Simulation summary

Formula & Space group & Method & Cell volume V (Z = 4) [Å³] & Volume per atom [Å³] \\
\hline
WC & Fm-3m & GGA-PBEsol & 82.13 & 10.27 \\